r2SCAN run on Zn2GeAs4 (Pnma), at 600 K finished: κL,a = 2.0 W/(m·K), κph ∥ b = 2.7 W/(m·K), κL,c = 2.4 W/(m·K)